{"formula": "Zr3CP", "sg": "Cmcm", "xc": "r2SCAN", "bare conduction-electron plasma energy E_p [eV]": 3.17, "lowest bare plasma energy over all polarisations [eV]": 2.66, "first (lowest) plasmon energy [eV]": 19.01, "solar energy absorption of an opaque layer [%]": 48, "T_lum (film thickness 10 nm) [%]": 28, "energy width ΔE of the hyperbolic window [eV]": 0.00}
{"formula": "AuGeS", "sg": "Pmn21", "xc": "r2SCAN", "bare conduction-electron plasma energy E_p [eV]": 4.02, "lowest bare plasma energy over all polarisations [eV]": 3.44, "first (lowest) plasmon energy [eV]": 18.03, "solar energy absorption of an opaque layer [%]": 53, "T_lum (film thickness 10 nm) [%]": 30, "energy width ΔE of the hyperbolic window [eV]": 0.00}
{"formula": "GdPtP", "sg": "P-6m2", "xc": "r2SCAN", "bare conduction-electron plasma energy E_p [eV]": 3.70, "lowest bare plasma energy over all polarisations [eV]": 3.39, "first (lowest) plasmon energy [eV]": 16.04, "solar energy absorption of an opaque layer [%]": 55, "T_lum (film thickness 10 nm) [%]": 34, "energy width ΔE of the hyperbolic window [eV]": 0.00}
{"formula": "Nb2AuB2", "sg": "Cmmm", "xc": "r2SCAN", "bare conduction-electron plasma energy E_p [eV]": 4.34, "lowest bare plasma energy over all polarisations [eV]": 3.03, "first (lowest) plasmon energy [eV]": 18.71, "solar energy absorption of an opaque layer [%]": 46, "T_lum (film thickness 10 nm) [%]": 25, "energy width ΔE of the hyperbolic window [eV]": 0.00}
{"formula": "RuIrO4", "sg": "Cmmm", "xc": "r2SCAN", "bare conduction-electron plasma energy E_p [eV]": 2.48, "lowest bare plasma energy over all polarisations [eV]": 1.99, "first (lowest) plasmon energy [eV]": 8.67, "plasmonic quality factor −ε_1/ε_2 at 633 nm": 0.29, "solar energy absorption of an opaque layer [%]": 56, "T_lum (film thickness 10 nm) [%]": 71}
{"formula": "Mg2ZnGa9", "sg": "P4/mmm", "xc": "r2SCAN", "bare conduction-electron plasma energy E_p [eV]": 9.00, "lowest bare plasma energy over all polarisations [eV]": 8.42, "first (lowest) plasmon energy [eV]": 13.70, "plasmonic quality factor −ε_1/ε_2 at 633 nm": 2.4, "solar energy absorption of an opaque layer [%]": 10, "T_lum (film thickness 10 nm) [%]": 9}
{"formula": "Y2IrPd", "sg": "P4/mmm", "xc": "r2SCAN", "bare conduction-electron plasma energy E_p [eV]": 5.65, "lowest bare plasma energy over all polarisations [eV]": 5.50, "first (lowest) plasmon energy [eV]": 10.83, "plasmonic quality factor −ε_1/ε_2 at 633 nm": 0.60, "solar energy absorption of an opaque layer [%]": 39, "T_lum (film thickness 10 nm) [%]": 44}
{"formula": "CaMgNi", "sg": "P-62m", "xc": "r2SCAN", "bare conduction-electron plasma energy E_p [eV]": 3.88, "lowest bare plasma energy over all polarisations [eV]": 3.69, "first (lowest) plasmon energy [eV]": 10.61, "plasmonic quality factor −ε_1/ε_2 at 633 nm": 0.60, "solar energy absorption of an opaque layer [%]": 31, "T_lum (film thickness 10 nm) [%]": 27}